Ge2BiIn3Se8 (C222) by PBE -> volume of the unit cell (Z = 2) 740.2 Å³